Simulation summary

formula	space group	system	method	result
CdZn3Te4	#115	+1.6% (001) biaxial strain, out-of-plane dimension fixed	CAM-B3LYP	computed minimum direct band gap 4.200 eV
Ca2Ga2O5	#46	+2.4% axial strain along [010] at fixed cross-section	HSEsol	computed minimum direct band gap 3.582 eV; median photon energy hν for optical transitions 10.53 eV